crystal	space group	functional	result
CsGaSe2O6	#166	r2SCAN meta-GGA	volume of the conventional unit cell (hexagonal axes, 30 atoms) 502.2 Å³
NbHf2Si	#123	MS-B86bl	volume of the conventional unit cell 73.16 Å³; number of formula units Z 1; volume per atom 18.29 Å³
Al6Cu	#12	EAM (force field)	volume of the conventional unit cell (14 atoms) 208.5 Å³
Sr2AgSb	R-3m	LAK	volume of the conventional unit cell (hexagonal axes) 393.4 Å³; number of formula units Z 3